DFT results

* HgNa<sub>4</sub>Sb<sub>2</sub> (No. 166): r2SCAN unit cell volume (hexagonal axes) 708.3 Å³, number of formula units Z 3, volume per atom 33.73 Å³
* Cs3AgF4 (Immm): LDA cell volume 349.7 Å³, number of formula units Z 2
* IrMo (No. 123): AM05 cell volume (Z = 1) 28.89 Å³, volume per atom 14.44 Å³
* ordered Cd<sub>0.625</sub>Zn<sub>0.375</sub>Te (No. 8): PBE+D3 cell volume (32 atoms) 1047 Å³, volume per atom 32.71 Å³